Computed values

According to r²SCAN, MnZnB [Cmcm] has a mean Bader basin volume V_Bader of Mn of 9.9 Å^3, a mean Bader basin volume V_Bader of Zn of 13.4 Å^3 and a mean Bader basin volume V_Bader of B of 8.4 Å^3.